Simulation summary

Ba3WO5Cl2 in Imm2 by r²SCAN+rVV10 → largest squared coupling factor of the longitudinal thickness mode 28.9 %, maximum longitudinal piezoelectric strain coefficient 28.9 pC/N, e_33,max 2.05 C m⁻², largest transverse piezoelectric stress coefficient e31,f of a film clamped in plane 0.73 C m⁻², piezoelectric voltage coefficient g_33 along the direction of its maximum 156.3 mV m/N, highest thin-film figure of merit for energy harvesting (e31,f²/ε) 4.8 GPa
Na2BaSnS4 in #122 by DFT-r2SCAN → largest squared coupling factor of the longitudinal thickness mode 0.1 %, maximum longitudinal piezoelectric strain coefficient 2.2 pC/N, e_33,max 0.08 C m⁻², largest transverse piezoelectric stress coefficient e31,f of a film clamped in plane 0.11 C m⁻², piezoelectric voltage coefficient g_33 along the direction of its maximum 22.5 mV m/N, highest thin-film figure of merit for energy harvesting (e31,f²/ε) 0.1 GPa
KBaCoH6 in #216 by DFT-r2SCAN → largest squared coupling factor of the longitudinal thickness mode 0.2 %, maximum longitudinal piezoelectric strain coefficient 2.6 pC/N, e_33,max 0.09 C m⁻², piezoelectric voltage coefficient g_33 along the direction of its maximum 39.0 mV m/N, d_h 0.0 pC/N, maximum shear piezoelectric coefficient 4.5 pC/N
YBiNb2O8 in #5 by DFT-r2SCAN → largest squared coupling factor of the longitudinal thickness mode 0.5 %, maximum longitudinal piezoelectric strain coefficient 6.3 pC/N, e_33,max 0.54 C m⁻², largest transverse piezoelectric stress coefficient e31,f of a film clamped in plane 1.08 C m⁻², piezoelectric voltage coefficient g_33 along the direction of its maximum 24.4 mV m/N, highest thin-film figure of merit for energy harvesting (e31,f²/ε) 5.1 GPa
Pb(BF4)F in #8 by DFT-r2SCAN → largest squared coupling factor of the longitudinal thickness mode 24.2 %, e_33,max 0.93 C m⁻², largest transverse piezoelectric stress coefficient e31,f of a film clamped in plane 0.95 C m⁻², highest thin-film figure of merit for energy harvesting (e31,f²/ε) 11.4 GPa, d_h 36.4 pC/N, largest squared coupling factor of the thickness-shear mode 20.3 %
Cs2S3 in #36 by r²SCAN+rVV10 → largest squared coupling factor of the longitudinal thickness mode 0.7 %, maximum longitudinal piezoelectric strain coefficient 7.9 pC/N, e_33,max 0.09 C m⁻², largest transverse piezoelectric stress coefficient e31,f of a film clamped in plane 0.17 C m⁻², piezoelectric voltage coefficient g_33 along the direction of its maximum 142.3 mV m/N, highest thin-film figure of merit for energy harvesting (e31,f²/ε) 0.5 GPa
KY(CO3)2 in #149 by DFT-r2SCAN → largest squared coupling factor of the longitudinal thickness mode 0.0 %, maximum longitudinal piezoelectric strain coefficient 0.1 pC/N, e_33,max 0.02 C m⁻², piezoelectric voltage coefficient g_33 along the direction of its maximum 1.0 mV m/N, d_h 0.0 pC/N, maximum shear piezoelectric coefficient 7.5 pC/N
Rb3Ta3O6(BO3)2 in #189 by DFT-r2SCAN → largest squared coupling factor of the longitudinal thickness mode 0.3 %, maximum longitudinal piezoelectric strain coefficient 2.0 pC/N, e_33,max 0.43 C m⁻², largest transverse piezoelectric stress coefficient e31,f of a film clamped in plane 0.59 C m⁻², piezoelectric voltage coefficient g_33 along the direction of its maximum 11.7 mV m/N, highest thin-film figure of merit for energy harvesting (e31,f²/ε) 2.0 GPa
RbCaRhH6 in #216 by DFT-r2SCAN → largest squared coupling factor of the longitudinal thickness mode 26.6 %, e_33,max 1.40 C m⁻², largest transverse piezoelectric stress coefficient e31,f of a film clamped in plane 2.21 C m⁻², highest thin-film figure of merit for energy harvesting (e31,f²/ε) 25.4 GPa, d_h 0.0 pC/N, largest squared coupling factor of the thickness-shear mode 67.9 %
Ba2ScO3F in #107 by DFT-r2SCAN → largest squared coupling factor of the longitudinal thickness mode 9.2 %, maximum longitudinal piezoelectric strain coefficient 11.2 pC/N, e_33,max 1.27 C m⁻², largest transverse piezoelectric stress coefficient e31,f of a film clamped in plane 0.55 C m⁻², piezoelectric voltage coefficient g_33 along the direction of its maximum 90.7 mV m/N, highest thin-film figure of merit for energy harvesting (e31,f²/ε) 2.5 GPa
KI2O5F in Pc by r²SCAN+rVV10 → largest squared coupling factor of the longitudinal thickness mode 30.2 %, maximum longitudinal piezoelectric strain coefficient 56.1 pC/N, e_33,max 1.92 C m⁻², largest transverse piezoelectric stress coefficient e31,f of a film clamped in plane 0.76 C m⁻², piezoelectric voltage coefficient g_33 along the direction of its maximum 394.7 mV m/N, highest thin-film figure of merit for energy harvesting (e31,f²/ε) 2.4 GPa
RbSrBeF5 in #156 by DFT-r2SCAN → largest squared coupling factor of the longitudinal thickness mode 1.3 %, maximum longitudinal piezoelectric strain coefficient 6.6 pC/N, e_33,max 0.27 C m⁻², largest transverse piezoelectric stress coefficient e31,f of a film clamped in plane 0.27 C m⁻², piezoelectric voltage coefficient g_33 along the direction of its maximum 80.4 mV m/N, highest thin-film figure of merit for energy harvesting (e31,f²/ε) 0.8 GPa